Computed values

Task: estimate the r2SCAN result for Cu2Pd3V (P4/mmm).
Answer: mean spins with what they induce (V) 2.23 μB

Q: What does r2SCAN give for IrO6Rb5 (C2/m)?
A: The Curie temperature is 78 K, the mean field temperature is 105 K, the Curie Weiss temperature is 105 K and the magnon bandwidth is 53 meV.

Q: What does TASK give for Cd3MgS3Se (Cm)?
A: The hole mass (harmonic mean over directions) is 0.593 m_e.

Task: estimate the r2SCAN+rVV10 and r2SCAN result for PdP2S6 (C2).
Answer: largest shear thickness coupling k2 1.4 %, largest clamped film e31f 0.34 C/m² and largest harvesting figure 0.86 GPa

Task: estimate the HSE06 + SOC result for negative charge carriers (e⁻) in α-PbO2-type magnesium fluoride.
Answer: highest power factor over relaxation time (300 K) 3.1 ×10¹⁰ W/(m K² s), highest power factor over relaxation time (600 K) 8.5 ×10¹⁰ W/(m K² s) and highest power factor over relaxation time (900 K) 16 ×10¹⁰ W/(m K² s)

Task: estimate the r2SCAN+rVV10 with HSE06 band edges result for a sulfur dopant on an oxygen site (S_O) in C10H12CdN4O4 (P-1) (site 2i at 0.13 0.29 0.89) (remark: further charges may be stable).
Answer: zero phonon line (electron capture at charge +1) 3.83 eV, relaxation energy (electron capture at charge +1) 0.77 eV, mean phonon energy (electron capture at charge +1) 82 meV, classical barrier to nonradiative capture (electron capture at charge +1) 3.02 eV, emission peak if radiative (electron capture at charge +1) 3.06 eV and emission width at 300 K (electron capture at charge +1) 0.62 eV

Q: What does r2SCAN give for TlEu(CO3)2 (C2/c)?
A: The electrons per atom (filled shells, Eu 4f) is 6.2, the band centre from the valence band top (filled shells, Eu 4f) is -1.16 eV, the electrons per atom (filled shells, C 2p) is 1.4, the band centre from the valence band top (filled shells, C 2p) is -6.25 eV, the electrons per atom (filled shells, O 2p) is 4.7 and the band centre from the valence band top (filled shells, O 2p) is -3.38 eV.

Q: What does r2SCAN with HSE06 band edges give for the nitrogen vacancy (V_N) in N6ScY5 (C2/m) (site 8j at 0.24 0.34 0.75) (remark: further charges may be stable; Its formation energy is below zero at every Fermi level, so either the crystal takes up this defect in bulk, or a competing phase that would limit it isn't listed)?
A: The unpaired electrons (charge +3) is 0.00 and the unpaired electrons (charge +2) is 1.

Task: estimate the r2SCAN+rVV10 result for Ta2Se (001) covered by Co2Si (001).
Answer: work of separation 0.956 J/m², shortest distance across 2.32 Å and contact potential 0.971 eV

Q: What does r2SCAN with HSE06 band edges give for N on S's site in CuBSeS (Cc) (in the growth that favours it most)?
A: The formation energy with Fermi level in mid gap is 2.02 eV.

Q: What does HSE06 give for PbMgSn2Se4 (Cmmm)?
A: The volume is 26.0 Å³/atom.

Q: What does r2SCAN give for As2CaLaRh5 (P4/mmm)?
A: The quadrupole coupling size (La) is 29.9 MHz, the highest NQR line (La) is 6.40 MHz, the field gradient Vzz (As) is 13.8 ×10²¹ V/m², the field gradient's asymmetry (As) is 0.00, the quadrupole coupling size (As) is 104 MHz and the highest NQR line (As) is 51.8 MHz.

Q: What does r2SCAN give for Dy3Ni13B2 (P6/mmm)?
A: The formation energy is -0.43 eV/atom.

Q: What does PBEsol give for AgSnSr2 (P2_1/m)?
A: The bulk modulus is 32 GPa.

Q: What does PBEsol give for neutral antisite actinium on the yttrium sublattice (Ac_Y) in AcNa2Se4Y (P2/m) (32-atom cell, from the pure elements)?
A: The formation energy is 0.03 eV.

Q: What does r2SCAN+D3(BJ) give for Bi2PTe3 (Cm)?
A: The density of states within about 0.4 eV of the Fermi level is 0.135 states/eV per atom.